SrAgF₅ (No. 15) by r2SCAN and HSE06 -> static dielectric constant ε0 7.4
InRuO₄ (No. 13) by r2SCAN and HSE06 -> static dielectric constant ε0 19.1
cadmium diphosphide (No. 98) by r²SCAN -> static dielectric constant ε0 13.5
InGa₂N₃ (No. 36) by r²SCAN -> static dielectric constant ε0 11.1
MgZn3Se4 (P3m1) by PBEsol -> static dielectric constant ε0 9.5
alpha-Ba₂ZrF₈ by r²SCAN -> static dielectric constant ε0 10.3
selenium monosulfide (No. 5) by r2SCAN and r2SCAN+rVV10 -> static dielectric constant ε0 6.8
K2C6O4Br2·2H2O (P21/c) by r2SCAN and r2SCAN+rVV10 -> static dielectric constant ε0 5.8
LaGa2AlN4 (P3121) by r²SCAN -> static dielectric constant ε0 16.3
SrLa3Mn3CrO12 (R3) by r2SCAN+U and HSE06 -> static dielectric constant ε0 32.3
RbAg₃Te₂ (No. 164), ε_biax = +1.6% in the (0001) plane by PBEsol -> static dielectric constant ε0 8.2
BaSrAg₂P₂ (No. 164) by r2SCAN and r2SCAN+rVV10 -> static dielectric constant ε0 21.3
CsMoO₂(NO₃)₃ (No. 5) by r²SCAN -> static dielectric constant ε0 5.7
CuAlF₆ (No. 148) by r2SCAN and HSE06 -> static dielectric constant ε0 6.1
BaMg₂As₂O₈ (No. 148), external pressure of 3 GPa by r2SCAN+D4 -> static dielectric constant ε0 8.5
Sr₂AgGaF₈ (No. 12) by r²SCAN -> static dielectric constant ε0 7.9